Computed values

Calculations on mobile holes (h⁺) in cubic NaClO<sub>3</sub> with r2SCAN+SOC (remark: The holes are so heavy that they may hop rather than move in bands, which the calculation assumes) yield a S at carrier concentration 1e+18 cm⁻³ and T = 900 K of 853 uV/K, a S at carrier concentration 1e+19 cm⁻³ and T = 900 K of 654 uV/K, a S at carrier concentration 1e+20 cm⁻³ and T = 900 K of 456 uV/K and a S at carrier concentration 1e+21 cm⁻³ and T = 900 K of 255 uV/K. With r²SCAN, we obtain for Ga3Al2Sb5 (I-4m2) a lowest zone-center optical phonon frequency (negative if imaginary) of 47.36 1/cm, a κ<sub>L</sub> perpendicular to c at 300 K of 42.77 W/mK and a direction-averaged lattice contribution to the thermal conductivity at 300 K with every element isotopically pure of 38.64 W/mK. With mBEEF, we obtain for tetragonal VNbHf<sub>4</sub>Ge<sub>4</sub> (No. 83) a calculated band gap of 0.00 eV. With HSE, we obtain for tetragonal Pt<sub>2</sub>Ag<sub>5</sub> (No. 139) a mean density of states in a window of roughly ±0.2 eV centred on E<sub>F</sub> of 0.377 states/eV per atom. With r2SCAN+SOC, we obtain for electrons as charge carriers in tetragonal In<sub>3</sub>Hg<sub>2</sub>Ag<sub>3</sub>Te<sub>8</sub> (No. 81) (remark: The undoped crystal's own electrons and holes change the coefficient by 10 μV/K or more up to 10¹⁸ per cm³ at 600 K and up to 10¹⁹ at 900 K, and the second set's often at heavier doping and lower temperature too. Those values hang on the gap, and on giving electrons and holes the same relaxation time. r2SCAN usually makes a gap too narrow. HSE06 gives these bands a gap of 0.48 eV) a S at carrier concentration 1e+18 cm⁻³ and T = 900 K of -99 uV/K and a S at carrier concentration 1e+19 cm⁻³ and T = 900 K of -126 uV/K. With SevenNet-0 (machine-learned potential), we obtain for Ta substituting for Ti in TiWCoPt (Pmmm) (1 in 8) (remark: doubtful: it relaxed to a cell whose proportions differ from the given one's by over 8%) a ΔE<sub>sub</sub> of 0.63 eV. Calculations on cubic MgGeF<sub>6</sub> (No. 225) (same cell size and shape as MgTiF<sub>6</sub>) with LDA yield a calculated lowest direct band-gap energy E<sub>dir</sub> of 5.229 eV. Calculations on holes in Na2ZnSiO4 (Pc) with r2SCAN+SOC (remark: The holes are so heavy that they may hop rather than move in bands, which the calculation assumes) yield a S at carrier concentration 1e+18 cm⁻³ and T = 300 K of 750 uV/K, a S at carrier concentration 1e+19 cm⁻³ and T = 300 K of 552 uV/K, a S at carrier concentration 1e+20 cm⁻³ and T = 300 K of 354 uV/K and a S at carrier concentration 1e+21 cm⁻³ and T = 300 K of 166 uV/K. With r²SCAN, we obtain for the Si(110)/RhSi interface, with interfacial Te a γ<sub>int</sub> of 1.25 J/m². Calculations on monoclinic ZrYLa<sub>2</sub>P<sub>4</sub> (No. 10) with r²SCAN yield an E<sub>form</sub> of -1.74 eV per atom. With r2SCAN's bands fitted to HSE06's (with spin-orbit coupling), we obtain for orthorhombic HgCu<sub>2</sub>SiTe<sub>4</sub> (No. 31) (temperature: 600, bands: hse06, carriers: holes, doping: 19) a HSE06 band gap of the underlying bands, including spin–orbit coupling of 0.76 eV. With r2SCAN+rVV10 with HSE06 band edges, we obtain for interstitial H in CdGaSbS (R3m) (in the growth that favours it most) a defect formation energy with E<sub>F</sub> halfway between the VBM and CBM of 1.90 eV. With r²SCAN, we obtain for orthorhombic GaCu<sub>5</sub>Pt<sub>2</sub> (No. 55) an E<sub>form</sub> of -0.28 eV per atom. With r²SCAN, we obtain for K2AgClF6 (P-1) an E<sub>form</sub> of -1.86 eV per atom. Calculations on Se vacancy in Ag2Al2Te3Se (C2) (in the growth that favours it most) with r2SCAN+rVV10 with HSE06 band edges yield a defect formation energy with E<sub>F</sub> halfway between the VBM and CBM of 1.88 eV. With r2SCAN+rVV10, we obtain for monoclinic MgCeTl<sub>2</sub>Se<sub>4</sub> (No. 10) a calculated smallest same-k valence-to-conduction gap with SOC of 0.36 eV. With r²SCAN, we obtain for monoclinic Al<sub>3</sub>Er<sub>2</sub>Si<sub>2</sub> (No. 12) a partial DOS of Er 5d states at E<sub>F</sub> per eV and Er atom of 0.42, a partial DOS of Al 3p states at E<sub>F</sub> per eV and Al atom of 0.16 and a partial DOS of Si 3p states at E<sub>F</sub> per eV and Si atom of 0.14. With r²SCAN, we obtain for tetragonal FeZrP (No. 129) a hyperbolic bandwidth of 0.00 eV and an avg. Im ε<sub>inter</sub> for λ from 800 to 2500 nm of 44. With GGA-PBEsol, we obtain for tetragonal NbTl<sub>2</sub>FrS<sub>4</sub> (No. 121) (-1.6% [110] uniaxial strain) a calculated lowest direct band-gap energy E<sub>dir</sub> of 2.346 eV. With r2SCAN+rVV10, we obtain for tetragonal C<sub>12</sub>H<sub>36</sub>Cl<sub>2</sub>MoP<sub>4</sub> (No. 121) a hole eff. mass (c direction) of 36 m₀. With r²SCAN, we obtain for tetragonal AlRu<sub>5</sub>Mg<sub>2</sub>P<sub>2</sub> (No. 127) a DOS(E<sub>F</sub>) of 0.56 per eV per atom. With r2SCAN+rVV10, we obtain for CsAuSe3 (C2/c) a root-mean-square displacement of Cs along one axis at 0 K of 0.055 Å, a root-mean-square displacement of Au along one axis at 0 K of 0.042 Å and a root-mean-square displacement of Se along one axis at 0 K of 0.051 Å. With HSE, we obtain for triclinic Cu<sub>3</sub>Mn<sub>2</sub>F<sub>12</sub>·12H<sub>2</sub>O (No. 2) a calculated minimum direct energy gap of 3.73 eV. With r2SCAN+rVV10, we obtain for cubic CaTe(100) on a rhombohedral CuInO<sub>2</sub>(01-12) substrate a work of separation of 0.718 J/m², a minimum distance across the interface d<sub>min</sub> of 2.48 Å and an interface dipole barrier of -0.336 eV. With r2SCAN+rVV10, we obtain for trigonal GaHgTeCl (No. 156) a m<sub>e</sub>* (DOS) of 1.4 m₀, an effective conduction band density of states (300 K) of 4.2e+19 per cm³, a CB1–CB2 separation of 0.87 eV, a valence-band hole effective mass of 1.1 m₀, a density of states effective mass of holes of 1.5 m₀ and a N<sub>V</sub> (300 K) of 4.8e+19 per cm³. Calculations on the (010) surface of Ag2ZnIn2S5 (Cm) (ending in Ag2ZnIn2S5 over Ag2ZnIn2S5, from the bulk band edges) with r²SCAN yield a surface electron affinity of 4.94 eV. With r2SCAN with HSE06 band edges, we obtain for a native Y interstitial (Y<sub>i</sub>) in T-NbYO<sub>4</sub> (remark: further charges may be stable) a ZPL (h⁺ capture at q = +2) of 3.37 eV, an E<sub>rel</sub> (h⁺ capture at q = +2) of 0.98 eV, an average phonon energy for hole capture in charge state +2 of 66 meV, a HR factor S, lower limit (h⁺ capture, charge state +2) of 14.8, a classical hole capture barrier from the configuration coordinate diagram (initial charge +2) of 1.46 eV and an emission peak energy for radiative hole capture in charge state +2 of 2.39 eV. Calculations on orthorhombic Ni<sub>3</sub>Fe<sub>5</sub> (No. 65) with MACE-MPA-0 (machine-learned potential) yield an E<sub>form</sub> of 0.00 eV per atom. Calculations on rhombohedral IrBaF<sub>6</sub> (No. 166) (+1.5% equibiaxial strain in (11-20), other strain components zero) with r²SCAN yield a magnetic moment per atom of 0.12 Bohr magnetons per atom. Calculations on rhombohedral AlCdAsSe (No. 160) ((0001) plane strained biaxially by -3%) with LDA yield a calculated lowest direct band-gap energy E<sub>dir</sub> of 0.772 eV. Calculations on the (11-20) surface of trigonal TiCaSiF<sub>2</sub> (No. 156) with r²SCAN yield a surface energy of 0.50 J/m². With r2SCAN+rVV10 with HSE06 band edges, we obtain for the α-Zn<sub>2</sub>SiO<sub>4</sub>(21-31)/hexagonal Na<sub>3</sub>As(0001) heterointerface a valence-band edge of Zn<sub>2</sub>SiO<sub>4</sub> above that of Na<sub>3</sub>As of -3.20 eV and a conduction-band edge of Zn<sub>2</sub>SiO<sub>4</sub> above that of Na<sub>3</sub>As of 0.93 eV.